Simulation summary

Within r2SCAN+rVV10, MgO (100)/Ba3In2O6 (001) is found to have a work of separation W_sep of 0.81 J/m^2, a minimum interfacial distance of 2.12 Å and a dipole potential step across the interface of 1.37 eV.